Simulation summary

We ran r2SCAN+rVV10 on L10 iron platinum and found that its cell volume V is 27.49 Å³ and its number of formula units Z is 1.